Computed values

crystal & space group & method & result \\
\hline
YScTe2 & P-3m1 & r2SCAN+rVV10 & volume-specific absorption cross-section σ$_{abs}$/V of a small sphere in H₂O (400–700 nm) 19 μm²/μm³; volume-specific absorption cross-section σ$_{abs}$/V of a small sphere in H₂O (700–1350 nm) 12 μm²/μm³ \\
CaF$_{2}$ & P4$_{2}$/mnm & r2SCAN meta-GGA & constant-volume specific heat capacity at 298 K 0.839 J g⁻¹ K⁻¹ \\